Simulation summary

compound & symmetry & system & functional & result \\
\hline
Y$_2$Ir$_2$Ag & Immm & - & r2SCAN & energy above hull (E$_{hull}$) 26 meV atom⁻¹; cohesive energy 5.75 eV atom⁻¹; Fermi-level density of states 0.49 per eV per atom; bare electronic specific heat coefficient γ 5.75 mJ/(mol K²); theoretical density 10.73 g/cm3; formation energy with SOC -0.672 eV atom⁻¹ \\
NSOF$_7$ & P1 & - & a learned potential, harmonic, at constant volume, on a structure that the potential relaxed and DFT didn't & harmonic phonon heat capacity at 298 K calculated with a machine-learned potential 171 J/(mol K) \\
Hf$_4$Cu$_2$S & C2/m & - & r2SCAN & energy above hull (E$_{hull}$) 69 meV atom⁻¹; cohesive energy 5.70 eV atom⁻¹; Fermi-level density of states 0.64 per eV per atom; bare electronic specific heat coefficient γ 10.64 mJ/(mol K²); theoretical density 11.47 g/cm3; formation energy with SOC -0.535 eV atom⁻¹ \\
CoPdNi4 & P3m1 & +2.4% uniaxial strain along [11-20] & PBEsol+DMFT & Sommerfeld constant 120.72 mJ/(mol K²) \\
Ca$_4$CuAuN$_2$ & Amm2 & - & r2SCAN & energy above hull (E$_{hull}$) 56 meV atom⁻¹; cohesive energy 3.91 eV atom⁻¹; Fermi-level density of states 0.08 per eV per atom; bare electronic specific heat coefficient γ 1.52 mJ/(mol K²); theoretical density 4.81 g/cm3; formation energy with SOC -0.749 eV atom⁻¹ \\
Sr$_2$YCr$_3$O$_8$ & P4/mmm & - & r²SCAN+U & energy above hull (E$_{hull}$) 90 meV atom⁻¹; Fermi-level density of states 0.13 per eV per atom; bare electronic specific heat coefficient γ 4.2 mJ/(mol K²); theoretical density 5.37 g/cm3 \\
Hf$_6$CuTe$_2$ & P-62m & - & r2SCAN & energy above hull (E$_{hull}$) 20 meV atom⁻¹; cohesive energy 5.60 eV atom⁻¹; Fermi-level density of states 0.38 per eV per atom; bare electronic specific heat coefficient γ 8.10 mJ/(mol K²); theoretical density 12.42 g/cm3; formation energy with SOC -0.415 eV atom⁻¹ \\
Ba2Bi & Pnma & - & r²SCAN+rVV10 & energy above hull (E$_{hull}$) 26 meV atom⁻¹; cohesive energy 3.33 eV atom⁻¹; Fermi-level density of states 0.07 per eV per atom; bare electronic specific heat coefficient γ 0.51 mJ/(mol K²); theoretical density 6.18 g/cm3; formation energy with SOC -0.986 eV atom⁻¹ \\
TiV$_2$Pd$_9$ & P4/mmm & - & r2SCAN & energy above hull (E$_{hull}$) 2 meV atom⁻¹; cohesive energy 4.65 eV atom⁻¹; Fermi-level density of states 0.55 per eV per atom; bare electronic specific heat coefficient γ 15.6 mJ/(mol K²); theoretical density 10.45 g/cm3 \\
Ba$_2$NiIrIn$_4$ & Amm2 & - & r2SCAN & energy above hull (E$_{hull}$) 52 meV atom⁻¹; cohesive energy 3.63 eV atom⁻¹; Fermi-level density of states 0.51 per eV per atom; bare electronic specific heat coefficient γ 9.68 mJ/(mol K²); theoretical density 7.84 g/cm3; formation energy with SOC -0.443 eV atom⁻¹ \\
MgNiCu & Imma & - & r2SCAN & energy above hull (E$_{hull}$) 14 meV atom⁻¹; cohesive energy 3.55 eV atom⁻¹; Fermi-level density of states 0.53 per eV per atom; bare electronic specific heat coefficient γ 3.72 mJ/(mol K²); theoretical density 6.06 g/cm3 \\
SrZnSn & P63/mmc & - & r2SCAN & heat capacity at constant volume (50 K) 36.9 J/(mol K); heat capacity at constant volume (100 K) 60.0 J/(mol K); heat capacity at constant volume (200 K) 70.5 J/(mol K); heat capacity at constant volume (298 K) 72.9 J/(mol K); heat capacity at constant volume (600 K) 74.4 J/(mol K); heat capacity at constant volume (1000 K) 74.7 J/(mol K) \\
Ba2Au2SnAs & P-6m2 & - & r2SCAN & energy above hull (E$_{hull}$) 23 meV atom⁻¹; cohesive energy 3.76 eV atom⁻¹; Fermi-level density of states 0.39 per eV per atom; bare electronic specific heat coefficient γ 5.52 mJ/(mol K²); theoretical density 7.99 g/cm3; formation energy with SOC -0.927 eV atom⁻¹ \\
Zr$_5$ZnBi$_3$ & P6$_3$/mcm & - & r2SCAN & energy above hull (E$_{hull}$) 0.0 meV atom⁻¹; cohesive energy 4.60 eV atom⁻¹; Fermi-level density of states 0.44 per eV per atom; bare electronic specific heat coefficient γ 9.36 mJ/(mol K²); theoretical density 9.58 g/cm3; formation energy with SOC -0.484 eV atom⁻¹ \\
V$_2$Ni$_2$GeSi & P4mm & - & PBEsol+DMFT & Sommerfeld constant 19.944 mJ/(mol K²) \\
La2AuGe & Fm-3m & - & r2SCAN & energy above hull (E$_{hull}$) 110 meV atom⁻¹; cohesive energy 4.63 eV atom⁻¹; Fermi-level density of states 0.53 per eV per atom; bare electronic specific heat coefficient γ 5.00 mJ/(mol K²); theoretical density 8.46 g/cm3; formation energy with SOC -0.833 eV atom⁻¹ \\
ZrRhZnAl & F-43m & - & r2SCAN & energy above hull (E$_{hull}$) 81 meV atom⁻¹; cohesive energy 4.74 eV atom⁻¹; Fermi-level density of states 0.27 per eV per atom; bare electronic specific heat coefficient γ 2.52 mJ/(mol K²); theoretical density 7.51 g/cm3 \\
HfVS$_3$Te & P3m1 & - & PBEsol+DMFT & Sommerfeld constant 35.862 mJ/(mol K²) \\
Mo$_6$Ni$_7$ & R-3m & +2% uniaxial strain along [1-100] & PBEsol+DMFT & Sommerfeld constant 53.61 mJ/(mol K²) \\
marcasite-type NiAs$_2$ & - & - & r2SCAN & heat capacity at constant volume (50 K) 13.5 J/(mol K); heat capacity at constant volume (100 K) 40.2 J/(mol K); heat capacity at constant volume (200 K) 62.7 J/(mol K); heat capacity at constant volume (298 K) 69.0 J/(mol K); heat capacity at constant volume (600 K) 73.2 J/(mol K); heat capacity at constant volume (1000 K) 74.4 J/(mol K) \\
Cs$_3$CaCu$_2$F$_9$ & P-3m1 & - & r2SCAN & energy above hull (E$_{hull}$) 63 meV atom⁻¹; cohesive energy 4.08 eV atom⁻¹; Fermi-level density of states 0.10 per eV per atom; bare electronic specific heat coefficient γ 3.5 mJ/(mol K²); theoretical density 5.17 g/cm3 \\
Fe$_9$Al$_2$Pt & P-3m1 & on the lattice of Fe9Al2In & PBEsol+DMFT & Sommerfeld constant 278.4 mJ/(mol K²) \\
TmMnGe & Pnma & - & r²SCAN, quasi-harmonic to first order, at constant pressure, with the electrons' part, if any & constant-pressure heat capacity C$_p$ at 300 K computed with the r2SCAN functional 74.1 J/(mol K) \\
Sn$_2$(BF$_4$)F$_3$ & Pnma & - & r²SCAN+rVV10 & heat capacity at constant volume (50 K) 73 J/(mol K); heat capacity at constant volume (100 K) 121 J/(mol K); heat capacity at constant volume (200 K) 171 J/(mol K); heat capacity at constant volume (298 K) 197 J/(mol K); heat capacity at constant volume (600 K) 230 J/(mol K); heat capacity at constant volume (1000 K) 242 J/(mol K) \\
TaNb$_2$Mn$_3$ & P4/mmm & - & PBEsol+DMFT & Sommerfeld constant 5.190 mJ/(mol K²) \\
BaTm$_2$S$_4$ & Pnma & - & r²SCAN+rVV10 & heat capacity at constant volume (50 K) 49.7 J/(mol K); heat capacity at constant volume (100 K) 105.0 J/(mol K); heat capacity at constant volume (200 K) 149.8 J/(mol K); heat capacity at constant volume (298 K) 162.4 J/(mol K); heat capacity at constant volume (600 K) 171.5 J/(mol K); heat capacity at constant volume (1000 K) 173.6 J/(mol K) \\
Y$_4$Cu$_2$AuSb$_8$ & I-42m & - & r2SCAN & energy above hull (E$_{hull}$) 37 meV atom⁻¹; cohesive energy 3.93 eV atom⁻¹; Fermi-level density of states 0.29 per eV per atom; bare electronic specific heat coefficient γ 10.2 mJ/(mol K²); theoretical density 7.48 g/cm3; formation energy with SOC -0.734 eV atom⁻¹ \\
TiIrFeGe & I-4m2 & - & PBEsol+DMFT & Sommerfeld constant 6.328 mJ/(mol K²) \\
Ba$_3$Mg$_4$Ag$_4$ & Immm & - & r2SCAN & energy above hull (E$_{hull}$) 18 meV atom⁻¹; cohesive energy 2.42 eV atom⁻¹; Fermi-level density of states 0.55 per eV per atom; bare electronic specific heat coefficient γ 14.4 mJ/(mol K²); theoretical density 4.95 g/cm3 \\
HfSiO$_4$ & I4$_1$/amd & element: O & r²SCAN+rVV10, harmonic, at constant volume & molar heat capacity at constant volume at 298 K (harmonic, r²SCAN) 99.0 J/(mol K) \\
Y$_4$CoGa$_3$ & Pmm2 & - & r2SCAN & energy above hull (E$_{hull}$) 69 meV atom⁻¹; cohesive energy 4.26 eV atom⁻¹; Fermi-level density of states 0.64 per eV per atom; bare electronic specific heat coefficient γ 12.08 mJ/(mol K²); theoretical density 5.59 g/cm3 \\
Mg$_3$Ni & P4$_2$/mnm & - & r2SCAN & energy above hull (E$_{hull}$) 36 meV atom⁻¹; cohesive energy 2.50 eV atom⁻¹; Fermi-level density of states 0.56 per eV per atom; bare electronic specific heat coefficient γ 5.24 mJ/(mol K²); theoretical density 2.79 g/cm3 \\